1. Sc$_{2}$InN$_{3}$ (space group Immm): PET-MAD-S 1.6 (machine-learned potential) unit cell volume 141.2 Å³, number of atoms in the cell 12